DFT results

We ran r2SCAN meta-GGA on hexagonal FeGe3Mn5(10-10) surface in P63/mcm, no. 193 (remark: on (10−10), next to Mn) and found that its dissociative adsorption barrier of gas-phase CH4 (r2SCAN) is 1.165 eV, its r2SCAN energy of CH4 fragments coadsorbed on neighboring sites is 0.53 eV and its ETS(CH4 dissociation, r²SCAN) is 1.16 eV.